Within r2SCAN+U, CuCo3(PO4)4 (Pm) is found to have a volume of the conventional unit cell (Z = 1) of 274.1 Å³ and a volume per atom of 11.42 Å³.